Calculated properties

We ran HSE03 on TaPdAl (space group I4mm) and found that its conventional cell volume (Z = 2) is 92.55 Å³.
When Cu2ZnSe3 (space group Cc) is calculated with r²SCAN, the unit cell volume (24 atoms) is 503.5 Å³ and the volume per atom is 20.98 Å³.
We ran PBEsol on Li4Tl2Al2Se3S5 (space group P1) and found that its cell volume V is 363.5 Å³ and its number of formula units Z is 1.
We ran r²SCAN+D3(BJ) on α-PbO2-type SnO2 (space group Pbcn) and found that its cell volume V is 141.3 Å³ and its number of formula units Z is 4.
When Mo5WRu4 (space group P4/mmm) is calculated with PBEsol, the unit cell volume is 147.7 Å³ and the number of atoms in the cell is 10.
We ran PBEsol on Li2SbNbO6 (space group R-3) and found that its unit cell volume (hexagonal axes, 30 atoms) is 316.0 Å³.
We ran PBEsol on NiAs-type MgS (space group P63/mmc) and found that its volume of the unit cell (4 atoms) is 69.94 Å³.
When Sr2Ca2Mg2Sb3As (space group Cm) is calculated with SOGGA, the conventional cell volume is 586.9 Å³ and the number of formula units Z is 2.